trigonal ScTlGeCl6 (P312); PET-MAD-S 1.6 (machine-learned potential); conventional cell volume 277.0 Å³; number of formula units Z 1